With GGA-PBEsol, we obtain for monoclinic YHSSe [P21/m] a conventional cell volume (8 atoms) of 158.2 Å³. Calculations on Sr4Zn3HgAs4 [P1] with MACE-MPA-0 (machine-learned potential) yield a conventional cell volume (12 atoms) of 321.2 Å³.